Simulation summary

crystal & symmetry & functional & highest linear electro-optical (Pockels) coefficient [pm/V] & (n³r)_max [pm/V] & largest n³r divided by the dielectric constant along the field [pm/V] \\
\hline
monoclinic Cu$_2$Se$_2$SiTe$_2$Zn & #5 & r²SCAN & 6.52 & 199 & 16.8 \\
Ba2YAlS5 & Cmc21 & r2SCAN and r2SCAN+rVV10 & 1.77 & 18.5 & 1.67 \\
tetragonal In$_2$Te$_4$Zn & #111 & r2SCAN and r2SCAN+rVV10 & 6.66 & 174 & 14.6 \\
Be2Si2As3P & C2 & r²SCAN & 1.00 & 29.2 & 2.79 \\